[HSE06 hybrid DFT] Al3CoPt2Ti3 (P-62m, No. 189): lowest ω_opt(Γ) (< 0 if imaginary) = 102.1 cm^-1
[r2SCAN+U] SrCo3(CO3)4 (R3): ΔH_f = -1.75 eV per atom